Computed values

[r²SCAN] Ba3LaTa3O12 (No. 160): refractive indices for light polarised (across c) = 2.189, refractive indices for light polarised (along c) = 2.125 [experiment: Ba3LaTa3O12 (phase not stated): refractive index 2.161 (at 589 nm, middle principal value)]
[r2SCAN with spin-orbit coupling, by independent particles and with the shift to HSE06's gap, where absorption reaches 1 per μm] CuInTe2 (No. 122), after r2SCAN+rVV10 structural relaxation: calculated optical gap = 0.84 eV [experiment: band gap 0.95 eV (chalcopyrite, 298 K)]
[r²SCAN] Y2CoCuC (No. 123): electrons per atom (filled shells, Y 4d) = 2.1, band centre from the Fermi level (filled shells, Y 4d) = -2.31 eV, electrons per atom (filled shells, Co 3d) = 7.7, band centre from the Fermi level (filled shells, Co 3d) = -2.28 eV, electrons per atom (filled shells, Cu 3d) = 9.7, band centre from the Fermi level (filled shells, Cu 3d) = -2.95 eV
[r²SCAN] pyrochlore Gd2Sn2O7, 300 K: frequency below which heat is carried (50%) = 50 cm-1, frequency below which heat is carried (90%) = 177 cm-1
[r²SCAN] Sc4PdIn3 (No. 123): states at the Fermi level per eV per atom of its element (Sc 3d) = 0.89, states at the Fermi level per eV per atom of its element (Pd 4d) = 0.19, states at the Fermi level per eV per atom of its element (In 5s) = 0.021, states at the Fermi level per eV per atom of its element (In 5p) = 0.25
[r2SCAN+rVV10] Tl2PmP2S7 (No. 12) (remark: 4f levels left out): energy above hull = 0.0 meV/atom, density = 4.66 g/cm³, formation energy with spin-orbit coupling = -0.873 eV/atom
[r2SCAN+rVV10] Zn27.5Sn12.5Ga3O57 glass (remark: a learned potential made the glass): density = 5.98 g/cm³
[r2SCAN with HSE06 band edges] ZnSeO3 (Pnma), Cu on Zn's site, in the growth that favours it most: formation energy with Fermi level in mid gap = 0.26 eV
[r²SCAN] Mg2Pd6Cu (No. 136): interband ε2 (0.5 eV) = 53, interband ε2 (0.75 eV) = 66, interband ε2 (1 eV) = 43, interband ε2 (1.25 eV) = 32, interband ε2 (1.5 eV) = 24, interband ε2 (2 eV) = 17
[r²SCAN] Mg6NiPt5 (Cmmm): bulk modulus = 130 GPa
[r2SCAN+rVV10 with HSE06 band edges] R-3c NaNO3(10-11) on P63mc ZnO(11-20): valence offset (film less substrate) = -1.44 eV, conduction offset (film less substrate) = 1.16 eV
[HSE06] KZn4(PO4)3 (No. 56): calculated least direct gap = 5.56 eV, calculated band gap with spin-orbit coupling = 5.56 eV